Calculated properties

formula & space group & theory & total spin moment per formula unit [μB] \\
\hline
K$_2$NiO$_2$ & Immm, #71 & r2SCAN+U & 0.00 \\